First-principles data

crystal  space group  theory  result
MgRhPtSn  I4̄m2  r2SCAN  zz component of the Sn electric-field-gradient tensor in its principal axis system -2.73 ×10²¹ V/m²; Sn-site field-gradient asymmetry parameter 0.00
Tl₃LaTe₂O₉  P6₃/mmc  r2SCAN  zz component of the La electric-field-gradient tensor in its principal axis system 2.66 ×10²¹ V/m²; La-site field-gradient asymmetry parameter 0.00; magnitude of the La quadrupole coupling constant 13.2 MHz; maximum lanthanum nuclear quadrupole resonance (NQR) frequency 2.83 MHz; zz component of the Te electric-field-gradient tensor in its principal axis system 2.78 ×10²¹ V/m²; Te-site field-gradient asymmetry parameter 0.00
C11H18Cl2N4OZn  P-1  r2SCAN+rVV10  zz component of the Zn electric-field-gradient tensor in its principal axis system 1.93 ×10²¹ V/m²; Zn-site field-gradient asymmetry parameter 0.76; magnitude of the Zn quadrupole coupling constant 5.71 MHz; maximum zinc nuclear quadrupole resonance (NQR) frequency 1.57 MHz; zz component of the O electric-field-gradient tensor in its principal axis system -13.7 ×10²¹ V/m²; O-site field-gradient asymmetry parameter 0.83
La₅Ni₂In  I4/mcm  r2SCAN  zz component of the Ni electric-field-gradient tensor in its principal axis system -4.43 ×10²¹ V/m²; Ni-site field-gradient asymmetry parameter 0.12; magnitude of the Ni quadrupole coupling constant 17.3 MHz; maximum nickel nuclear quadrupole resonance (NQR) frequency 8.69 MHz; zz component of the In electric-field-gradient tensor in its principal axis system -4.48 ×10²¹ V/m²; In-site field-gradient asymmetry parameter 0.00
Ag₃InCl₇  Cm  r2SCAN+rVV10  zz component of the In electric-field-gradient tensor in its principal axis system 8.55 ×10²¹ V/m²; In-site field-gradient asymmetry parameter 0.17; magnitude of the In quadrupole coupling constant 160 MHz; maximum indium nuclear quadrupole resonance (NQR) frequency 26.5 MHz
LiSrBrCl₂  P2₁/m  r2SCAN+rVV10  zz component of the Li electric-field-gradient tensor in its principal axis system -0.085 ×10²¹ V/m²; Li-site field-gradient asymmetry parameter 0.79; magnitude of the Li quadrupole coupling constant 0.082 MHz; maximum lithium nuclear quadrupole resonance (NQR) frequency 0.045 MHz; zz component of the Sr electric-field-gradient tensor in its principal axis system -1.60 ×10²¹ V/m²; Sr-site field-gradient asymmetry parameter 0.32
Li₃Bi₂PuSe₆  C2/m  r2SCAN  zz component of the Bi electric-field-gradient tensor in its principal axis system -1.28 ×10²¹ V/m²; Bi-site field-gradient asymmetry parameter 0.87; magnitude of the Bi quadrupole coupling constant 13.0 MHz; maximum bismuth nuclear quadrupole resonance (NQR) frequency 2.03 MHz
FePt8Zn2  C2/m  r2SCAN  zz component of the Fe electric-field-gradient tensor in its principal axis system -2.68 ×10²¹ V/m²; Fe-site field-gradient asymmetry parameter 0.21; zz component of the Zn electric-field-gradient tensor in its principal axis system -2.31 ×10²¹ V/m²; Zn-site field-gradient asymmetry parameter 0.20; magnitude of the Zn quadrupole coupling constant 6.82 MHz; maximum zinc nuclear quadrupole resonance (NQR) frequency 2.03 MHz
CrTiMoO₆  P4₂nm  r2SCAN+U  zz component of the Cr electric-field-gradient tensor in its principal axis system 1.45 ×10²¹ V/m²; Cr-site field-gradient asymmetry parameter 0.88; magnitude of the Cr quadrupole coupling constant 5.25 MHz; maximum chromium nuclear quadrupole resonance (NQR) frequency 2.94 MHz; zz component of the Ti electric-field-gradient tensor in its principal axis system 2.44 ×10²¹ V/m²; Ti-site field-gradient asymmetry parameter 0.42
La5Ge2Sb2  Cmce  r2SCAN+rVV10  zz component of the Ge electric-field-gradient tensor in its principal axis system 7.37 ×10²¹ V/m²; Ge-site field-gradient asymmetry parameter 0.17; magnitude of the Ge quadrupole coupling constant 34.9 MHz; maximum germanium nuclear quadrupole resonance (NQR) frequency 5.81 MHz; zz component of the Sb electric-field-gradient tensor in its principal axis system 5.24 ×10²¹ V/m²; Sb-site field-gradient asymmetry parameter 0.95
PmO(OH)  P21/m  r2SCAN  zz component of the H electric-field-gradient tensor in its principal axis system 4.55 ×10²¹ V/m²; H-site field-gradient asymmetry parameter 0.00; magnitude of the H quadrupole coupling constant 0.315 MHz; maximum hydrogen nuclear quadrupole resonance (NQR) frequency 0.236 MHz
Fr2NaAcI6  Fm-3m  r2SCAN+rVV10  zz component of the Fr electric-field-gradient tensor in its principal axis system 0.00 ×10²¹ V/m²; zz component of the Na electric-field-gradient tensor in its principal axis system 0.00 ×10²¹ V/m²; zz component of the Ac electric-field-gradient tensor in its principal axis system 0.00 ×10²¹ V/m²; zz component of the I electric-field-gradient tensor in its principal axis system 6.54 ×10²¹ V/m²; I-site field-gradient asymmetry parameter 0.00; magnitude of the I quadrupole coupling constant 109 MHz
Ag5ZnAl6  C2/m  r2SCAN  zz component of the Zn electric-field-gradient tensor in its principal axis system -4.34 ×10²¹ V/m²; Zn-site field-gradient asymmetry parameter 0.19; magnitude of the Zn quadrupole coupling constant 12.8 MHz; maximum zinc nuclear quadrupole resonance (NQR) frequency 3.81 MHz
ZrIrGe  Pnma  r2SCAN  zz component of the Zr electric-field-gradient tensor in its principal axis system -4.54 ×10²¹ V/m²; Zr-site field-gradient asymmetry parameter 0.20; magnitude of the Zr quadrupole coupling constant 19.3 MHz; maximum zirconium nuclear quadrupole resonance (NQR) frequency 5.75 MHz; zz component of the Ge electric-field-gradient tensor in its principal axis system 0.95 ×10²¹ V/m²; Ge-site field-gradient asymmetry parameter 0.74
BaBi₂O₄  C2/m  r2SCAN+rVV10  zz component of the Ba electric-field-gradient tensor in its principal axis system 9.50 ×10²¹ V/m²; Ba-site field-gradient asymmetry parameter 0.93; magnitude of the Ba quadrupole coupling constant 54.2 MHz; maximum barium nuclear quadrupole resonance (NQR) frequency 30.8 MHz
Cs₂U₃S₈  C2/m  r2SCAN+rVV10  zz component of the Cs electric-field-gradient tensor in its principal axis system -7.79 ×10²¹ V/m²; Cs-site field-gradient asymmetry parameter 0.24; magnitude of the Cs quadrupole coupling constant 0.646 MHz; maximum cesium nuclear quadrupole resonance (NQR) frequency 0.138 MHz
LaPdAl₂Ge  I4mm  r2SCAN  zz component of the La electric-field-gradient tensor in its principal axis system 5.14 ×10²¹ V/m²; La-site field-gradient asymmetry parameter 0.00; magnitude of the La quadrupole coupling constant 25.6 MHz; maximum lanthanum nuclear quadrupole resonance (NQR) frequency 5.48 MHz; zz component of the Pd electric-field-gradient tensor in its principal axis system -1.61 ×10²¹ V/m²; Pd-site field-gradient asymmetry parameter 0.00
LaPtSnH₂  P6₃/mmc  r2SCAN  zz component of the H electric-field-gradient tensor in its principal axis system 0.77 ×10²¹ V/m²; H-site field-gradient asymmetry parameter 0.00; magnitude of the H quadrupole coupling constant 0.053 MHz; maximum hydrogen nuclear quadrupole resonance (NQR) frequency 0.040 MHz
Hf3ZrAg2  P4mm  r2SCAN  zz component of the Zr electric-field-gradient tensor in its principal axis system -0.47 ×10²¹ V/m²; Zr-site field-gradient asymmetry parameter 0.00; magnitude of the Zr quadrupole coupling constant 2.01 MHz; maximum zirconium nuclear quadrupole resonance (NQR) frequency 0.604 MHz
Ca₂AgAu₂  P4/mbm  r2SCAN  zz component of the Ca electric-field-gradient tensor in its principal axis system 2.05 ×10²¹ V/m²; Ca-site field-gradient asymmetry parameter 0.35; magnitude of the Ca quadrupole coupling constant 2.02 MHz; maximum calcium nuclear quadrupole resonance (NQR) frequency 0.428 MHz; zz component of the Ag electric-field-gradient tensor in its principal axis system 7.80 ×10²¹ V/m²; Ag-site field-gradient asymmetry parameter 0.00
BaCaCuTe₃  Cmcm  r2SCAN+rVV10  zz component of the Ba electric-field-gradient tensor in its principal axis system -3.10 ×10²¹ V/m²; Ba-site field-gradient asymmetry parameter 0.71; magnitude of the Ba quadrupole coupling constant 17.7 MHz; maximum barium nuclear quadrupole resonance (NQR) frequency 9.56 MHz; zz component of the Ca electric-field-gradient tensor in its principal axis system -0.36 ×10²¹ V/m²; Ca-site field-gradient asymmetry parameter 0.36
Rh₅Ga₄Al  P4/mmm  r2SCAN  zz component of the Al electric-field-gradient tensor in its principal axis system 0.31 ×10²¹ V/m²; Al-site field-gradient asymmetry parameter 0.00; magnitude of the Al quadrupole coupling constant 1.10 MHz; maximum aluminum nuclear quadrupole resonance (NQR) frequency 0.330 MHz
AlTaO₄  P2₁/c  r2SCAN  zz component of the Al electric-field-gradient tensor in its principal axis system 0.39 ×10²¹ V/m²; Al-site field-gradient asymmetry parameter 0.97; magnitude of the Al quadrupole coupling constant 1.40 MHz; maximum aluminum nuclear quadrupole resonance (NQR) frequency 0.371 MHz; zz component of the Ta electric-field-gradient tensor in its principal axis system -27.9 ×10²¹ V/m²; Ta-site field-gradient asymmetry parameter 0.29
RbTlMoBr₆  P3̄1c  r2SCAN+U+rVV10  zz component of the Rb electric-field-gradient tensor in its principal axis system -1.17 ×10²¹ V/m²; Rb-site field-gradient asymmetry parameter 0.00; magnitude of the Rb quadrupole coupling constant 3.79 MHz; maximum rubidium nuclear quadrupole resonance (NQR) frequency 1.90 MHz; zz component of the Tl electric-field-gradient tensor in its principal axis system 6.54 ×10²¹ V/m²; Tl-site field-gradient asymmetry parameter 0.00